crystal & symmetry & system & method & result \\
\hline
pyrite N$_{2}$Pt & - & T = 600 K & r²SCAN & cubic anharmonic force as a percentage of the harmonic force at classical thermal displacements 11; four-phonon scattering as a percentage of all scattering of heat-carrying phonons 5; coherence contribution to lattice thermal conductivity in percent 0.00 \\
MnUO4 & Imma & at 600 K & r²SCAN+U & cubic anharmonic force as a percentage of the harmonic force at classical thermal displacements 20; four-phonon scattering as a percentage of all scattering of heat-carrying phonons 12; coherence contribution to lattice thermal conductivity in percent 16 \\
monoclinic AlGa$_{3}$N$_{4}$ & Pm, no. 6 & T = 600 K & r²SCAN & cubic anharmonic force as a percentage of the harmonic force at classical thermal displacements 19; four-phonon scattering as a percentage of all scattering of heat-carrying phonons 7; coherence contribution to lattice thermal conductivity in percent 0.00 \\
cubic As$_{4}$Si$_{3}$ & P$\bar{4}$3m, no. 215 & T = 600 K & r²SCAN & cubic anharmonic force as a percentage of the harmonic force at classical thermal displacements 22; four-phonon scattering as a percentage of all scattering of heat-carrying phonons 10; coherence contribution to lattice thermal conductivity in percent 2 \\
Sr3Ga2P4 & C2/c & at 300 K & r²SCAN & cubic anharmonic force as a percentage of the harmonic force at classical thermal displacements 19; four-phonon scattering as a percentage of all scattering of heat-carrying phonons 11; coherence contribution to lattice thermal conductivity in percent 8 \\
linnaeite (Co$_{3}$S$_{4}$) & - & T = 600 K & r²SCAN & cubic anharmonic force as a percentage of the harmonic force at classical thermal displacements 22; four-phonon scattering as a percentage of all scattering of heat-carrying phonons 8; coherence contribution to lattice thermal conductivity in percent 3 \\
cubic Br$_{8}$K$_{6}$Mg & Fm$\bar{3}$m, no. 225 & T = 300 K & r²SCAN+rVV10 & cubic anharmonic force as a percentage of the harmonic force at classical thermal displacements 30; four-phonon scattering as a percentage of all scattering of heat-carrying phonons 14; coherence contribution to lattice thermal conductivity in percent 21 \\
Ga2Al2Sb2O9 & Pbam & at 300 K & r²SCAN & cubic anharmonic force as a percentage of the harmonic force at classical thermal displacements 14; four-phonon scattering as a percentage of all scattering of heat-carrying phonons 18; coherence contribution to lattice thermal conductivity in percent 9 \\
tetragonal Cl$_{2}$Eu$_{2}$O$_{3}$Si & I4/m, no. 87 & T = 300 K & r²SCAN & cubic anharmonic force as a percentage of the harmonic force at classical thermal displacements 15; four-phonon scattering as a percentage of all scattering of heat-carrying phonons 20; coherence contribution to lattice thermal conductivity in percent 32 \\
rhombohedral O$_{12}$P$_{3}$TaTi & R3c, no. 161 & T = 300 K & r²SCAN & cubic anharmonic force as a percentage of the harmonic force at classical thermal displacements 13 \\
Tb2O3 & Ia-3 & at 300 K & r²SCAN & cubic anharmonic force as a percentage of the harmonic force at classical thermal displacements 15; four-phonon scattering as a percentage of all scattering of heat-carrying phonons 2; coherence contribution to lattice thermal conductivity in percent 6 \\
wolframite-type MoNiO$_{4}$ & - & T = 600 K & r²SCAN+U & cubic anharmonic force as a percentage of the harmonic force at classical thermal displacements 20; four-phonon scattering as a percentage of all scattering of heat-carrying phonons 10; coherence contribution to lattice thermal conductivity in percent 14 \\
Mg2ZnRuO6 & R3 & at 300 K & r²SCAN & cubic anharmonic force as a percentage of the harmonic force at classical thermal displacements 18; four-phonon scattering as a percentage of all scattering of heat-carrying phonons 22; coherence contribution to lattice thermal conductivity in percent 12 \\
trigonal F$_{6}$GaLiPd & P$\bar{3}$1c, no. 163 & T = 600 K & r²SCAN & cubic anharmonic force as a percentage of the harmonic force at classical thermal displacements 29; four-phonon scattering as a percentage of all scattering of heat-carrying phonons 12; coherence contribution to lattice thermal conductivity in percent 20 \\
HgCd3Te4 & I-42m & at 300 K & r²SCAN+rVV10 & cubic anharmonic force as a percentage of the harmonic force at classical thermal displacements 25; four-phonon scattering as a percentage of all scattering of heat-carrying phonons 35; coherence contribution to lattice thermal conductivity in percent 8 \\
cubic GeMnRhTi & F$\bar{4}$3m, no. 216 & T = 300 K & r²SCAN & cubic anharmonic force as a percentage of the harmonic force at classical thermal displacements 11; four-phonon scattering as a percentage of all scattering of heat-carrying phonons 7; coherence contribution to lattice thermal conductivity in percent 0.00 \\
NbFeSb & F-43m & at 300 K & r²SCAN & cubic anharmonic force as a percentage of the harmonic force at classical thermal displacements 11; four-phonon scattering as a percentage of all scattering of heat-carrying phonons 3; coherence contribution to lattice thermal conductivity in percent 0.00 \\
tetragonal AlInS$_{4}$Zn & I$\bar{4}$, no. 82 & T = 300 K & r²SCAN & cubic anharmonic force as a percentage of the harmonic force at classical thermal displacements 18; four-phonon scattering as a percentage of all scattering of heat-carrying phonons 9; coherence contribution to lattice thermal conductivity in percent 1 \\
triclinic CrGa$_{2}$S$_{4}$ & P$\bar{1}$, no. 2 & T = 600 K & r²SCAN+rVV10 & cubic anharmonic force as a percentage of the harmonic force at classical thermal displacements 28; four-phonon scattering as a percentage of all scattering of heat-carrying phonons 13; coherence contribution to lattice thermal conductivity in percent 4 \\
tetragonal AgBO$_{4}$Si & I$\bar{4}$, no. 82 & T = 600 K & r²SCAN & cubic anharmonic force as a percentage of the harmonic force at classical thermal displacements 19; four-phonon scattering as a percentage of all scattering of heat-carrying phonons 16; coherence contribution to lattice thermal conductivity in percent 14 \\
Sr3MgPtO6 & R-3c & at 300 K & r²SCAN & cubic anharmonic force as a percentage of the harmonic force at classical thermal displacements 15; four-phonon scattering as a percentage of all scattering of heat-carrying phonons 5; coherence contribution to lattice thermal conductivity in percent 8 \\
rhombohedral AlSiTe & R$\bar{3}$m, no. 166 & T = 600 K & r²SCAN+rVV10 & cubic anharmonic force as a percentage of the harmonic force at classical thermal displacements 23; four-phonon scattering as a percentage of all scattering of heat-carrying phonons 16; coherence contribution to lattice thermal conductivity in percent 1 \\
rhombohedral GaGeLiO$_{4}$ & R$\bar{3}$, no. 148 & T = 300 K & r²SCAN & cubic anharmonic force as a percentage of the harmonic force at classical thermal displacements 16; four-phonon scattering as a percentage of all scattering of heat-carrying phonons 11; coherence contribution to lattice thermal conductivity in percent 7 \\
Ruddlesden-Popper Ca$_{3}$O$_{7}$Ru$_{2}$ & - & T = 300 K & r²SCAN & cubic anharmonic force as a percentage of the harmonic force at classical thermal displacements 17; four-phonon scattering as a percentage of all scattering of heat-carrying phonons 7; coherence contribution to lattice thermal conductivity in percent 11 \\
Mg2C3 & Pnnm & at 600 K & r²SCAN & cubic anharmonic force as a percentage of the harmonic force at classical thermal displacements 21; four-phonon scattering as a percentage of all scattering of heat-carrying phonons 13; coherence contribution to lattice thermal conductivity in percent 3 \\
monoclinic Li$_{2}$O$_{3}$Te & C2/c, no. 15 & T = 600 K & r²SCAN+rVV10 & cubic anharmonic force as a percentage of the harmonic force at classical thermal displacements 27; four-phonon scattering as a percentage of all scattering of heat-carrying phonons 16; coherence contribution to lattice thermal conductivity in percent 16 \\
Lu2ZrO5 & Cmcm & at 600 K & r²SCAN & cubic anharmonic force as a percentage of the harmonic force at classical thermal displacements 20; four-phonon scattering as a percentage of all scattering of heat-carrying phonons 10; coherence contribution to lattice thermal conductivity in percent 8 \\
BeZnSn2As4 & I-42m & at 300 K & r²SCAN & cubic anharmonic force as a percentage of the harmonic force at classical thermal displacements 17; four-phonon scattering as a percentage of all scattering of heat-carrying phonons 10; coherence contribution to lattice thermal conductivity in percent 0.00 \\
tetragonal Ga$_{4}$MnS$_{8}$Zn & P$\bar{4}$, no. 81 & T = 300 K & r²SCAN & cubic anharmonic force as a percentage of the harmonic force at classical thermal displacements 17; four-phonon scattering as a percentage of all scattering of heat-carrying phonons 8; coherence contribution to lattice thermal conductivity in percent 1 \\
monoclinic MgO$_{6}$TeZn$_{2}$ & C2/c, no. 15 & T = 600 K & r²SCAN & cubic anharmonic force as a percentage of the harmonic force at classical thermal displacements 22; four-phonon scattering as a percentage of all scattering of heat-carrying phonons 16; coherence contribution to lattice thermal conductivity in percent 26 \\
CuPdTeO6 & C2/c & at 600 K & r²SCAN & cubic anharmonic force as a percentage of the harmonic force at classical thermal displacements 19; four-phonon scattering as a percentage of all scattering of heat-carrying phonons 18; coherence contribution to lattice thermal conductivity in percent 9 \\
LiNdP4O12 & C2/c & at 600 K & r²SCAN & cubic anharmonic force as a percentage of the harmonic force at classical thermal displacements 18; four-phonon scattering as a percentage of all scattering of heat-carrying phonons 25; coherence contribution to lattice thermal conductivity in percent 29 \\